{"formula": "Ca₂AgTcO₆", "sg": "P2₁/c", "xc": "r²SCAN", "net moment [μB/formula unit]": 0.00}
{"formula": "Zn₂PtRu₃O₁₂", "sg": "Cmmm", "xc": "r²SCAN", "total spin moment per formula unit [μB]": 0.00}
{"formula": "Mo₆CoAg", "sg": "Pm3̄", "xc": "r²SCAN+rVV10", "remark": "another spin order may be lower", "total spin moment [μB per formula unit]": 2.37}
{"formula": "CsLiHg₂S₃", "sg": "R3m", "xc": "r²SCAN+rVV10", "magnetic moment [μB per formula unit]": 0.00}
{"formula": "ZrMn₂As₂", "sg": "I4/mmm", "xc": "PBEsol", "remark": "another spin order may be lower", "total spin moment per formula unit [μB]": 4.08}
{"formula": "AgCrTiS₄", "sg": "P2/m", "xc": "r²SCAN+rVV10", "net moment [μB/formula unit]": 0.00}
{"formula": "RuPtGa₂", "sg": "Fm3̄m", "xc": "r²SCAN", "net magnetic moment [μB per formula unit]": 0.00}
{"formula": "CoPd₆Cu", "sg": "Fm3̄m", "xc": "r²SCAN", "magnetic moment [μB per formula unit]": 3.90}
{"formula": "HgCoF₅", "sg": "C2/c", "xc": "r²SCAN+U", "magnetic moment per formula unit [μB]": 0.00}
{"formula": "Ti₅Ru₇Sb₃", "sg": "R3m", "xc": "r²SCAN", "remark": "the magnetic order is undecided", "total magnetic moment [μB per formula unit]": 0.59}
{"formula": "NiSi₂AsP₂", "sg": "Imm2", "xc": "r²SCAN", "total magnetic moment [μB per formula unit]": 0.00}
{"formula": "HfZr₂VSe₈", "sg": "P3m1", "xc": "rev-vdW-DF2", "remark": "another spin order may be lower", "total magnetic moment per formula unit [μB]": 1.09}